r²SCAN gives MnKH3 [Pm-3m] a degree of spin polarisation of a current flowing in the best direction of 0.0 %, a maximum altermagnetic splitting ΔE_max of 0.00 eV and an average altermagnetic spin splitting of 0.000 eV.
PBEsol predicts that MoCoRhCu [I-4m2] has a crystal density of 10.67 g/cm^3, an avg. NN distance rNN of 2.574 Å, a length of lattice vector a of 3.640 Å, a c-axis lattice parameter of 7.547 Å and an average distance from the Rh site to its 12 nearest neighbors of 2.605 Å.
r²SCAN gives MgNi2Si [Fm-3m] an atomic volume of 11.8 A^3/atom.
PBE predicts that TbOH [F-43m] has a crystal density of 7.68 g/cm^3 and an energy relative to the most stable decomposition products of -26 meV atom⁻¹.
r²SCAN predicts that BiBaO2I [Cmcm] has a r2SCAN electronic dielectric constant of 4.35.
HSE06 predicts that CsCaCO3F [P-6m2] has a theoretical minimum vertical gap between the valence and conduction bands of 6.17 eV.
r²SCAN, of the electrons alone, at long wavelengths gives GaMg2CaN3 [R3m] a refractive index of 2.374 and a refractive index anisotropy (Δn) of 0.009.
r²SCAN+rVV10 gives AuNa2Sb [Cmcm] a larger of the average electron and hole effective masses of 0.34 m₀ and an electron vs. hole anisotropy contrast of 1.1.
r²SCAN predicts that LuNa2RbF6 [P42/n] has a crystal density of 4.50 g/cm^3 and a cohesive energy of 4.77 eV atom⁻¹.
PBEsol gives ScInN2 [R-3m] (+1.8% shear strain between [0001] and [1-100]) a harmonic average of the effective mass of holes over crystal directions of 0.400 m₀, a Hill-averaged shear modulus GH of 110.0 GPa, a VRH-averaged elastic modulus E of 278.1 GPa, a strain energy of 1.013 meV atom⁻¹ and a shear stress σs of 1.524 GPa.
r²SCAN, from the elastic constants predicts that ScKOF2 [P4/mmm] has a longitudinal elastic wave velocity of the polycrystalline aggregate of 7.47 km/s, a vt (polycrystal) of 4.34 km/s and a θD from the elastic constants Cij of 582 K.
r²SCAN predicts that AuPt [P4/mmm] has a Debye temperature derived from elastic moduli of 171.2 K.
r²SCAN predicts that TlNaK4O4 [I222] has a magnetization M of 0.00 μ_B/atom.
r²SCAN+rVV10 gives CrO5Se [C2/c] a maximum local magnetic moment of 1.71 μ_B, a volume magnetization μ0M of 0.27 T, a modulus of the electron spin polarization P(EF) of 100 % and a min(E_non-FM) − EFM of 1 meV per magnetic atom.
PBEsol gives Al2InP2As [I-4m2] a lowest ω_opt(Γ) (< 0 if imaginary) of 77.78 cm-1, a mean high-frequency relative permittivity of 9.534, a lattice thermal conductivity (κxx + κyy + κzz)/3 at 300 K of 25.09 W m⁻¹ K⁻¹, a κL (⊥ c, 300 K) of 29.16 W m⁻¹ K⁻¹, an average κL at 300 K (isotopically pure) of 25.15 W m⁻¹ K⁻¹ and a directionally averaged long-wavelength refractive index of 3.088.
anisotropic Eliashberg theory in PBEsol gives D022 Al3Ti an anisotropic Eliashberg Tc of 0.0 K.
PET-OMAD-S+D3(BJ) (machine-learned potential) predicts that a 2D form of BiScSe2Te (untwisted bilayer, Te over deeper-lying Se) has a binding energy per unit area between the two layers of 0.731 J/m².
Measurements on ScAs (NaCl type, Fm-3m) find a formation enthalpy of -272.7 kJ/mol, or -1.413 eV/atom (298 K). PBE gives ScAs [P63/mmc] a formation enthalpy of -1.30 eV atom⁻¹.
Experimentally, unstrained ZnO (P63mc) has an electron mass of 0.24 m_e (298 K). r²SCAN gives ZnO [F-43m] (+2% biaxial strain in the (001) plane, other dimensions held) a CBM effective mass of 0.17 m₀.
PBE predicts that Os2YSi2 [I4/mmm] has an atomic volume of 16.8 A^3/atom.
In experiments on CuGaS2 (chalcopyrite, I-42d), the band gap is 2.53 eV (298 K, direct). LAK gives CuGaS2 [P3m1] a theoretical band gap of 0.57 eV.
r²SCAN predicts that Al3Hf3C5 [P63/mmc] ((10-10) in-plane biaxial strain of +1%) has an atomic volume of 12.0 A^3/atom.
r²SCAN gives CuInCr4S8 [F-43m] a stabilisation energy of the lowest-energy order found (collinear or non-collinear) with respect to the candidate's own magnetic order of 0.0 meV per magnetic atom, a stabilisation energy of non-collinear magnetic order at fixed crystal structure of 0.0 meV per magnetic atom, a stabilisation energy of non-collinear magnetic order with respect to the lowest-energy collinear order of 0.0 meV per magnetic atom, a noncoplanar energy gain ΔE vs. the lowest collinear or coplanar spin arrangement of 0.0 meV per magnetic atom, a stabilisation of the most favourable collinear or non-collinear magnetic structure with respect to FM of 4 meV per magnetic atom and a magnetization allowing for noncollinear spins of 0.00 T.
PBE gives KTaO3 [Pm-3m] (remark: doubtful) a harmonic average of the effective mass of holes over crystal directions of 1.421 m₀.